Q: What does r²SCAN give for tetragonal CFe2MnZn (space group #123)?
A: The calculated density is 7.00 g/cm^3.

Q: What does r²SCAN+U give for monoclinic CrO6Pt2Ti (space group #6)?
A: The calculated density is 8.94 g/cm^3, the formation energy with respect to competing phases is 45 meV per atom and the DOS(EF) is 0.11 per eV per atom.

Task: estimate the r²SCAN+rVV10 result for triclinic Cu3Te12Y7 (space group #1).
Answer: calculated density 5.77 g/cm^3, formation energy with respect to competing phases 15 meV per atom and energy of cohesion 4.65 eV atom⁻¹

Task: estimate the r²SCAN result for pseudowollastonite (CaSiO3) (space group C2/c).
Answer: calculated density 2.92 g/cm^3, formation energy with respect to competing phases 17 meV per atom and energy of cohesion 6.31 eV atom⁻¹
In experiments on CaSiO3 (pseudowollastonite (α)), the density is 2.905 g/cm³ (298 K).

Task: estimate the r²SCAN+rVV10 result for DyNi2In (space group Pmma).
Answer: calculated density 9.51 g/cm^3, formation energy with respect to competing phases -9 meV per atom and DOS(EF) 0.62 per eV per atom

Q: What does r²SCAN give for RhPt5Ni4 (space group P4/mmm)?
A: The calculated density is 16.24 g/cm^3, the mean nearest-neighbour distance is 2.628 Å, the lattice parameter along the a axis is 2.712 Å, the c-axis lattice parameter is 18.25 Å and the ⟨d⟩ from the Ni site to its 12 NNs is 2.651 Å.

Task: estimate the r²SCAN+rVV10 result for glassy Si0.77Mg0.23O1.038N0.488 (remark: a learned potential made the glass).
Answer: mass density (ρ) 2.77 g/cm^3

Q: What does r²SCAN give for SrMg9Zn2 (space group I41/amd)?
A: The calculated density is 2.63 g/cm^3, the formation energy with respect to competing phases is -12 meV per atom, the energy of cohesion is 1.77 eV atom⁻¹ and the DOS(EF) is 0.34 per eV per atom.

Q: What does r²SCAN+rVV10 give for monoclinic BaSb2 (space group #11)?
A: The calculated density is 5.97 g/cm^3.

Task: estimate the HSE result for trigonal CsSe2Y (space group #164).
Answer: calculated density 4.807 g/cm^3, mean nearest-neighbour distance 3.079 Å, lattice parameter along the a axis 4.222 Å, c-axis lattice parameter 8.497 Å and ⟨d⟩ from the Cs site to its 6 NNs 3.627 Å

Q: What does r²SCAN give for tetragonal CrTiV4 (space group #123)?
A: The calculated density is 5.96 g/cm^3.

Task: estimate the r²SCAN+rVV10 result for C6Cl4Se6Ru2 (space group C2/m) (at 2 GPa).
Answer: calculated density 3.401 g/cm^3, mean nearest-neighbour distance 1.857 Å and mean radius of the first coordination shell around the selenium site 1.663 Å

Task: estimate the r²SCAN result for orthorhombic H6IrLi3 (space group #62).
Answer: calculated density 4.26 g/cm^3

Task: estimate the r²SCAN result for YNb3C3 (space group R3m).
Answer: calculated density 6.99 g/cm^3, formation energy with respect to competing phases 65 meV per atom, energy of cohesion 7.18 eV atom⁻¹ and DOS(EF) 0.31 per eV per atom

Task: estimate the r²SCAN+rVV10 result for tetragonal NaTe4Y (space group #125).
Answer: calculated density 5.65 g/cm^3, formation energy with respect to competing phases 29 meV per atom and energy of cohesion 3.59 eV atom⁻¹

Task: estimate the r²SCAN result for tetragonal AuFe4Zr5 (space group #123).
Answer: calculated density 8.38 g/cm^3

Task: estimate the r²SCAN result for orthorhombic PZr3 (space group #63).
Answer: calculated density 6.32 g/cm^3, formation energy with respect to competing phases 29 meV per atom, energy of cohesion 6.03 eV atom⁻¹ and DOS(EF) 0.75 per eV per atom

Q: What does r²SCAN+rVV10 give for trigonal SiSnTe3 (space group #162)?
A: The calculated density is 5.59 g/cm^3, the formation energy with respect to competing phases is -25 meV per atom, the energy of cohesion is 3.35 eV atom⁻¹ and the DOS(EF) is 0.40 per eV per atom.

Q: What does r²SCAN give for tetragonal AgScY2 (space group #99)?
A: The calculated density is 5.140 g/cm^3, the mean nearest-neighbour distance is 3.122 Å, the lattice parameter along the a axis is 3.480 Å, the c-axis lattice parameter is 8.818 Å and the ⟨d⟩ from the Ag site to its 12 NNs is 3.194 Å.

Q: What does r²SCAN give for tetragonal Heusler CoRh2Sb?
A: The calculated density is 11.02 g/cm^3, the formation energy with respect to competing phases is 37 meV per atom, the energy of cohesion is 4.78 eV atom⁻¹ and the DOS(EF) is 0.30 per eV per atom.

Task: estimate the r²SCAN+U result for Tl2Fe(SO4)2·6H2O Tutton salt.
Answer: calculated density 3.72 g/cm^3 and formation energy with respect to competing phases -5 meV per atom

Q: What does r²SCAN give for monoclinic CdMg2Te3 (space group #9)?
A: The calculated density is 4.40 g/cm^3, the formation energy with respect to competing phases is 2 meV per atom and the energy of cohesion is 2.78 eV atom⁻¹.

Task: estimate the r²SCAN result for triclinic BaOs3ReSi4 (space group #1).
Answer: calculated density 10.33 g/cm^3, formation energy with respect to competing phases 168 meV per atom, energy of cohesion 6.15 eV atom⁻¹ and DOS(EF) 0.42 per eV per atom

Task: estimate the r²SCAN result for monoclinic Ca8MgSr2 (space group #12).
Answer: calculated density 1.82 g/cm^3